DFT results

r2SCAN run on TaNiSi in Pnma, #62 finished: adhesion work on the Ni(001) surface (r2SCAN meta-GGA) = 4.73 J/m2